We ran r2SCAN meta-GGA on Y₂Cd₅O₈ (Immm, orthorhombic) and found that its unit cell volume (Z = 2) is 421.5 Å³. We ran DFT (PBE) on Pd2MnIn (I4/mmm) and found that its unit cell volume is 132.0 Å³, its number of formula units Z is 2 and its volume per atom is 16.50 Å³. We ran r2SCAN meta-GGA on Ce₁₁Ni₄In₉ (Cmmm, orthorhombic) and found that its unit cell volume is 1237 Å³ and its number of atoms in the cell is 48. We ran SevenNet-0 (machine-learned potential) on AlB2-type titanium diboride and found that its unit cell volume (Z = 1) is 25.77 Å³. When SrPdAgGe₂ (F222, orthorhombic) is calculated with HSE06 hybrid DFT, the unit cell volume (Z = 4) is 413.4 Å³ and the volume per atom is 20.67 Å³. We ran r2SCAN meta-GGA on Sr₂RuN₂ (I4/mmm, tetragonal) and found that its unit cell volume is 192.3 Å³ and its number of atoms in the cell is 10. When ThRuSi3 (I4mm) is calculated with r2SCAN meta-GGA, the unit cell volume (10 atoms) is 177.0 Å³ and the volume per atom is 17.70 Å³. We ran r2SCAN meta-GGA on Hf₅ZrIn₆ (Immm, orthorhombic) and found that its unit cell volume (24 atoms) is 514.6 Å³.